Simulation summary

r2SCAN+rVV10 predicts that SrO2H2 in P63mc, hexagonal has a density of 3.61 g/cm³, an energy above competing phases of 123 meV/atom and a cohesive energy of 4.35 eV/atom. r2SCAN+U predicts that VCr2MnO8 in Imm2, orthorhombic has a density of 4.89 g/cm³, an energy above competing phases of 32 meV/atom and a states at Fermi level of 0.10 per eV per atom. r²SCAN gives Zn2Rh2BaB in P4/mmm, tetragonal a density of 7.52 g/cm³, a cohesive energy of 4.15 eV/atom and a states at Fermi level of 0.31 per eV per atom. rev-vdW-DF2 gives Cu2KS2 in Pnnm, orthorhombic a density of 3.86 g/cm³, an energy above competing phases of 24 meV/atom and a states at Fermi level of 0.57 per eV per atom. r²SCAN gives ThAsSe in P4/nmm a density of 8.74 g/cm³, an energy above competing phases of 9 meV/atom, a cohesive energy of 5.42 eV/atom and a states at Fermi level of 0.32 per eV per atom. r2SCAN+U predicts that Ni4CaO8 in R-3m, rhombohedral has a density of 4.32 g/cm³. r²SCAN gives Eu2O2Br in I4/mmm a density of 6.54 g/cm³, an energy above competing phases of 64 meV/atom, a cohesive energy of 5.26 eV/atom and a states at Fermi level of 1.35 per eV per atom. GGA-PBE predicts that TaCo3Si2 in P6/mmm has a density of 9.35 g/cm³, an energy above competing phases of 177 meV/atom, a cohesive energy of 5.82 eV/atom and a states at Fermi level of 0.97 per eV per atom. r2SCAN+rVV10 gives CsTaSe5 in C2221 (no spin) a density of 5.35 g/cm³ and a cohesive energy of 3.97 eV/atom. GGA-PBE predicts that ScNi2Si2 in I4/mmm has a density of 5.18 g/cm³, an energy above competing phases of -36 meV/atom, a cohesive energy of 5.34 eV/atom and a states at Fermi level of 0.71 per eV per atom. r²SCAN predicts that Ta3NaBS4 in Pm, monoclinic has a density of 7.08 g/cm³, an energy above competing phases of 9 meV/atom, a cohesive energy of 6.01 eV/atom and a states at Fermi level of 0.26 per eV per atom. r²SCAN gives CaTeO3 in P41, tetragonal a density of 4.54 g/cm³ and a cohesive energy of 4.62 eV/atom. r2SCAN+U predicts that Ni4CdO8 in R-3m, rhombohedral has a density of 5.20 g/cm³. Measurements on LaS2 (cubic) find a density of 4.83 g/cm³. Measurements on LaS2 (phase not stated) find a cohesive energy of 377.81 kcal/mol. r²SCAN predicts that alpha-LaS2 in P21/c has a density of 4.81 g/cm³, an energy above competing phases of -8 meV/atom and a cohesive energy of 5.43 eV/atom. Experiment gives V2WO6 (P42/mnm) a density of 6.64 g/cm³ (trirutile, powder, X-ray density). r²SCAN gives V2WO6 in P42/mnm a density of 6.69 g/cm³, an energy above competing phases of -21 meV/atom and a cohesive energy of 6.36 eV/atom. r²SCAN gives AuNi3N in Pm-3m, cubic a density of 11.71 g/cm³, a cohesive energy of 4.48 eV/atom and a states at Fermi level of 0.766 per eV per atom.